Computed values

* La₂MgMoO₆ (space group P1̄): r2SCAN+U electrons per atom (filled shells, La 5d) 1.2, band centre from the valence band top (filled shells, La 5d) -3.94 eV, electrons per atom (filled shells, La 4f) 0.2, band centre from the valence band top (filled shells, La 4f) -3.03 eV, electrons per atom (filled shells, Mo 4d) 3.7, band centre from the valence band top (filled shells, Mo 4d) -3.75 eV
* Sr₂Pt₄AlGe₃ (space group P4̄m2): r²SCAN quadrupole coupling size (Al) 3.65 MHz, highest NQR line (Al) 1.09 MHz
* KUO₂(NO₃)₃ (space group C2/c): HSE06 theoretical band gap 4.8 eV
* LaBi3 (space group I4/mmm), (100) surface, 11.8 Å film: PBEsol theoretical band gap 0.0 eV
* Ag₂CuSbS₄ (space group I4̄2m), conduction-band electrons: HSE06 with spin–orbit coupling Seebeck coefficient at 900 K (doping 1e+18 per cm³) -341 μV/K, Seebeck coefficient at 900 K (doping 1e+19 per cm³) -284 μV/K, Seebeck coefficient at 900 K (doping 1e+20 per cm³) -166 μV/K
* BaTiPt (space group P4/nmm): r²SCAN quadrupole coupling size (Ti) 18.5 MHz, highest NQR line (Ti) 3.97 MHz
* monolayer InSe on RhTe2: r2SCAN+rVV10 unrelaxed work of separation 0.304 J/m², spacing 3.254 Å, work function of the contact 5.156 eV, change of vacuum level on adding the sheet -0.244 eV
* Fr₂AgCmF₆ (space group Fm3̄m): r2SCAN shifted to the HSE06 gap onset of direct absorption at 10 per μm 6.54 eV, direct absorption at 589 nm 0.00 per μm, efficiency of an ideal solar cell 0.5 μm thick by direct absorption 0.0 %
* MgZnCdGe₃As₆ (space group P1): HSE06 energy of mixing from MgZn2Ge3As6 and MgCd2Ge3As6 in the C2 structure 3.737 meV/atom
* FePd₁₂Pt₃ (space group P4/mmm): r²SCAN site moments (Fe) 3.58 μB
* BSe (boron monoselenide) (space group Fmm2): r2SCAN+rVV10 shifted to the HSE06 gap onset of direct absorption at 1 per μm 4.00 eV, theoretical onset above band gap 1.29 eV, onset of direct absorption at 10 per μm 4.31 eV, direct absorption at 589 nm 0.00 per μm, efficiency of an ideal solar cell 0.5 μm thick by direct absorption 0.0 %
* Sc2BiSe (space group P63/mmc), (20-21) surface: r²SCAN surface energy 0.8 J/m2
* YCrSnO₆ (space group Cc): r2SCAN+U shifted to the HSE06 gap refractive index at 589 nm (along b) 2.88, refractive index at 589 nm (at 20° from a) 3.32, refractive index at 589 nm (at 19° from c) 3.41
* CdHgZn₂Se₄ (space group Pm): HSE12 theoretical band gap 1.6 eV
* MgTiZnGa (space group Pmmm): r²SCAN log moment slope with log volume 2.71, hydrostatic bulk modulus 90.0 GPa
* NaLiTiTeO₆ (space group R3): r²SCAN (remark: doubtful) mean electron mass 1.18 m_e